r2SCAN+rVV10 predicts that Ba2NiIn [Cm, No. 8] has an E above hull of 150 meV/atom, an energy of cohesion of 3.18 eV atom⁻¹, a density of states at the Fermi energy of 0.84 per eV per atom, an unenhanced Sommerfeld coefficient γ of 7.92 mJ/(mol K²) and a mass per unit volume of 4.78 g cm⁻³.
DFT (r2SCAN) gives Sc5Zn4Ga [P4/mmm, No. 123] an E above hull of 7 meV/atom, an energy of cohesion of 3.35 eV atom⁻¹, a density of states at the Fermi energy of 0.70 per eV per atom, an unenhanced Sommerfeld coefficient γ of 16.6 mJ/(mol K²) and a mass per unit volume of 4.99 g cm⁻³.
r2SCAN+rVV10 gives La4ZnSe3 [I4/mmm, No. 139] an E above hull of 14 meV/atom, an energy of cohesion of 5.11 eV atom⁻¹, a density of states at the Fermi energy of 0.46 per eV per atom, an unenhanced Sommerfeld coefficient γ of 8.64 mJ/(mol K²) and a mass per unit volume of 6.22 g cm⁻³.
r2SCAN+rVV10 predicts that MgPtTe2 [Immm, No. 71] has an E above hull of 111 meV/atom, an energy of cohesion of 3.84 eV atom⁻¹, a density of states at the Fermi energy of 0.12 per eV per atom, an unenhanced Sommerfeld coefficient γ of 1.12 mJ/(mol K²), a mass per unit volume of 7.33 g cm⁻³ and a SOC-corrected formation energy of -0.575 eV atom⁻¹.